DFT results

Task: estimate the PBE0 result for rubidium sodium magnesium fluoride (RbNaMg2F6) (space group P4mm).
Answer: volume of the conventional unit cell 128.5 Å³ and number of atoms in the cell 10

Task: estimate the r²SCAN result for zirconium cobalt silicide (Zr3Co2Si4) (space group C2/m).
Answer: unit cell volume (Z = 2) 276.1 Å³ and volume per atom 15.34 Å³

Q: What does r²SCAN give for Co8Ru4W2NbTa (space group I4mm)?
A: The unit cell volume is 400.1 Å³ and the number of atoms in the cell is 32.

Q: What does r2SCAN50+SOC give for Sr4SSe3 (space group R-3m)?
A: The cell volume (hexagonal axes, 24 atoms) is 712.1 Å³.

Task: estimate the r²SCAN result for strontium hafnium ruthenium oxide (Sr2HfRuO6) (space group I4/m).
Answer: unit-cell volume (20 atoms) 257.3 Å³

Q: What does r²SCAN give for cesium potassium magnesium hydride (CsKMgH4) (space group Cmcm)?
A: The unit-cell volume (28 atoms) is 504.6 Å³.

Task: estimate the GGA-PBEsol result for lutetium scandium selenide (LuScSe2) (space group P4/mmm).
Answer: cell volume 82.44 Å³ and number of atoms in the cell 4

Task: estimate the r2SCAN+rVV10 result for Ta3RhBa3Rb2O13 (space group Cmcm).
Answer: volume of the unit cell 1256 Å³, number of formula units Z 4 and volume per atom 14.27 Å³

Task: estimate the GGA-PBEsol result for Al2PSb (space group R3m).
Answer: unit cell volume (hexagonal axes) 294.7 Å³ and number of formula units Z 3

Q: What does PET-MAD-S 1.6 (machine-learned potential) give for intermetallic MgCuZn (space group Imma)?
A: The unit-cell volume is 177.2 Å³ and the number of formula units Z is 4.

Q: What does r²SCAN give for W3B2 (space group Fddd)?
A: The unit-cell volume (Z = 16) is 953.6 Å³ and the volume per atom is 11.92 Å³.

Task: estimate the r²SCAN result for SrTiP2O8 (space group C2/c).
Answer: volume of the unit cell (48 atoms) 623.0 Å³

Task: estimate the GGA-PBEsol result for intermetallic PdNi2SnIn6 (space group Pm).
Answer: cell volume 206.2 Å³, number of formula units Z 1 and volume per atom 20.62 Å³

Task: estimate the PET-OMat-S (machine-learned potential) result for Al2Mo (space group Fm-3m).
Answer: unit cell volume (12 atoms) 224.3 Å³

Task: estimate the optB88-vdW result for PdNi2AgSn2 (space group Cmmm).
Answer: volume of the conventional unit cell (12 atoms) 227.1 Å³

Task: estimate the GGA-PBEsol result for strontium lead hafnium oxide (SrPbHf2O6) (space group Fm-3m).
Answer: unit cell volume (Z = 4) 552.1 Å³

Task: estimate the SevenNet-l3i5 (machine-learned potential) result for zirconium tantalum carbide (Zr3TaC) (space group Pm-3m).
Answer: unit cell volume 97.59 Å³ and number of atoms in the cell 5

Q: What does PET-OMAD-S (machine-learned potential) give for Ga3AlO6 (space group Cm)?
A: The unit cell volume is 204.6 Å³, the number of formula units Z is 2 and the volume per atom is 10.23 Å³.

Q: What does PET-MAD-S 1.6 (machine-learned potential) give for intermetallic Ti5Cu (space group Cmmm)?
A: The unit cell volume is 193.3 Å³ and the number of atoms in the cell is 12.

Q: What does GGA-PBEsol give for BaPd2Al (space group Pmmn)?
A: The volume of the conventional unit cell (Z = 2) is 186.3 Å³.

Q: What does HSE give for Cu2MnSnSSe3 (space group Cm)?
A: The conventional cell volume (16 atoms) is 372.3 Å³.

Task: estimate the HSE result for platinum rhodium boride (PtRhB2) (space group I-4m2).
Answer: conventional cell volume 106.2 Å³, number of formula units Z 2 and volume per atom 13.27 Å³

Q: What does r2SCAN+rVV10 give for Cs3MnAs2 (space group Ibam)?
A: The cell volume is 898.6 Å³ and the number of formula units Z is 4.

Q: What does r2SCAN+rVV10 give for H2TeO4 (space group Pc)?
A: The volume of the unit cell (Z = 2) is 133.1 Å³.